Calculated properties

| Compound | Symmetry | System | Functional | Remark | Result | experiment |
|---|---|---|---|---|---|---|
| orthorhombic TiAu3 | #59 | - | MS0 | - | DOS within ~0.2 eV of EF 0.572 states/eV per atom | - |
| TiRhCo2 | I4/mmm | at 4.5 GPa | TPSS | - | DOS within ~0.2 eV of EF 1.120 states/eV per atom; avg. Fermi velocity vF 2.328 10⁵ m/s | - |
| orthorhombic Ba11Sr3 | #71 | - | r²SCAN | - | Drude plasma frequency 1.25 eV; root mean square (RMS) electron velocity on the Fermi surface 2.21 ×10⁵ m/s; figure of merit ρ0λ 75.8 ×10⁻¹⁶ Ω m²; plasma frequency along the direction where it is lowest 0.94 eV; highest plasma frequency ωp in any direction 1.51 eV; best-axis ρλ 51.8 ×10⁻¹⁶ Ω m² | - |
| rhombohedral Ni2PtSe6 | #148 | - | OFR2 | - | DOS within ~0.4 eV of EF 0.422 states/eV per atom | - |
| trigonal BaMgZn2Ga2 | #164 | - | r²SCAN | - | 400–700 nm absorption cross section per volume of a sphere in water in the small-particle limit 11 μm²/μm³; 700–1350 nm absorption cross section per volume of a sphere in water in the small-particle limit 5.8 μm²/μm³ | - |
| orthorhombic NbRhTe5 | #63 | - | r2SCAN+rVV10 | - | 400–700 nm absorption cross section per volume of a sphere in water in the small-particle limit 13 μm²/μm³; 700–1350 nm absorption cross section per volume of a sphere in water in the small-particle limit 6.1 μm²/μm³ | - |
| rhombohedral Ba2Mg16Al | #160 | - | r²SCAN | - | energy of the highest-frequency phonon mode 39 meV | - |
| orthorhombic TbBS3 | #33 | - | r²SCAN | signs depend on the cell's orientation | electronic EO coefficient r42^el -1.73 pm/V; electronic EO coefficient r23^el -1.74 pm/V; electronic EO coefficient r33^el 1.46 pm/V; electronic EO coefficient r13^el 0.53 pm/V; electronic EO coefficient r51^el 0.50 pm/V | - |
| LaNbO4 | I41/a | - | r²SCAN | - | low-frequency dielectric constant 16.7 | LaNbO4 (phase not stated): static permittivity 19.3 (ceramic, sintered at 1250 C) |
| Y4GeO8 | Pnma | interstitial H, in the growth that favours it most | r2SCAN with HSE06 band edges | - | charge-state +1 formation energy (EF at the VB maximum) -1.45 eV; charge-state -1 formation energy (EF at the VB maximum) 4.53 eV | - |
| monoclinic Sr2Au9Al3 | #15 | - | r²SCAN | - | product of resistivity and electron mean free path along the least favourable axis 30.8 ×10⁻¹⁶ Ω m² | - |
| calcite-type scandium orthoborate | #167 | (10-17) slab, top layer half a layer of ScO2, then BO | r²SCAN | - | surface energy σ 1.22 J m-2 | - |